We ran r²SCAN+rVV10 with HSE06 band edges on the perovskite PrScO$_3$(100)/cubic GaAs(110) heterojunction (remark: 4f levels left out) and found that its valence band lineup (film measured from the substrate) is -3.26 eV and its conduction band lineup (film measured from the substrate) is 1.50 eV. When the orthorhombic TlF(100)/orthorhombic GeAsSe(001) heterojunction is calculated with r²SCAN+rVV10 with HSE06 band edges, the valence band lineup (film measured from the substrate) is -0.18 eV and the conduction band lineup (film measured from the substrate) is 1.04 eV. When the cubic NaCl(110)/tetragonal CdZnTe$_2$(100) [zincblende (110)] heterojunction, fit 2 is calculated with r²SCAN+rVV10 with HSE06 band edges, the valence band lineup (film measured from the substrate) is -2.88 eV and the conduction band lineup (film measured from the substrate) is 2.27 eV. When the hexagonal InN(0001)A/orthorhombic ThS$_2$(001) heterojunction is calculated with r²SCAN+rVV10 with HSE06 band edges, the valence band lineup (film measured from the substrate) is -0.24 eV and the conduction band lineup (film measured from the substrate) is -1.20 eV. We ran r²SCAN+rVV10 with HSE06 band edges on the cubic BP(110)/orthorhombic Bi$_2$SiO$_5$(110) heterojunction and found that its valence band lineup (film measured from the substrate) is 1.32 eV. We ran r²SCAN+rVV10 with HSE06 band edges on the tetragonal ZnSiAs$_2$(110)/tetragonal AlGaAs$_2$(112) [zincblende (110)] heterojunction, fit 3 (remark: not checked against measurements) and found that its valence band lineup (film measured from the substrate) is 0.13 eV and its conduction band lineup (film measured from the substrate) is 0.08 eV. We ran r²SCAN+rVV10 with HSE06 band edges on the β-In$_2$S$_3$(001)/cubic AlAs(100) heterojunction and found that its valence band lineup (film measured from the substrate) is -0.20 eV and its conduction band lineup (film measured from the substrate) is -0.25 eV. We ran r²SCAN+rVV10 with HSE06 band edges on the kesterite Cu$_2$ZnSnS$_4$(100)/cubic BaO(100) heterojunction and found that its valence band lineup (film measured from the substrate) is 0.43 eV and its conduction band lineup (film measured from the substrate) is -1.47 eV. We ran r²SCAN+rVV10 with HSE06 band edges on the hexagonal MoSe$_2$(0001)/tetragonal TmOI(001) heterojunction (remark: 4f levels left out) and found that its valence band lineup (film measured from the substrate) is 1.33 eV and its conduction band lineup (film measured from the substrate) is -1.28 eV. When P42/mnm TiO2(110) on P63/mmc MoSe2(0001) is calculated with r²SCAN+rVV10 with HSE06 band edges, the valence band lineup (film measured from the substrate) is -2.45 eV and the conduction band lineup (film measured from the substrate) is -0.48 eV. When the cubic Ba$_2$MgWO$_6$(111)/tetragonal La$_2$Pd$_2$O$_5$(110) heterojunction is calculated with r²SCAN+rVV10 with HSE06 band edges, the valence band lineup (film measured from the substrate) is -0.49 eV and the conduction band lineup (film measured from the substrate) is 0.94 eV. We ran r²SCAN+rVV10 with HSE06 band edges on the cubic SrTiO$_3$(100)/mullite-type Bi$_2$Al$_4$O$_9$(001) heterojunction, fit 2 and found that its valence band lineup (film measured from the substrate) is -0.0903 eV and its conduction band lineup (film measured from the substrate) is -0.614 eV. We ran r²SCAN+rVV10 with HSE06 band edges on the cubic CsH(100)/rhombohedral IrF$_3$(10$\bar{1}$1) heterojunction and found that its valence band lineup (film measured from the substrate) is 1.01 eV and its conduction band lineup (film measured from the substrate) is 1.00 eV. We ran r²SCAN+rVV10 with HSE06 band edges on the cubic CdS(110)/rhombohedral AlF$_3$(10$\bar{1}$4) heterojunction and found that its valence band lineup (film measured from the substrate) is 5.38 eV and its conduction band lineup (film measured from the substrate) is -3.26 eV. When Fm-3m SrS(100) on P-3m1 Ba5Ta4O15(0001) is calculated with r²SCAN+rVV10 with HSE06 band edges, the valence band lineup (film measured from the substrate) is 2.19 eV and the conduction band lineup (film measured from the substrate) is 1.26 eV. We ran r²SCAN+rVV10 with dielectric-dependent hybrid r²SCAN band edges on the tetragonal ZnSnAs$_2$(110)/tetragonal InGaAs$_2$(100) [zincblende (110)] heterojunction (remark: not checked against measurements) and found that its valence band lineup (film measured from the substrate) is 0.02 eV and its conduction band lineup (film measured from the substrate) is 0.06 eV.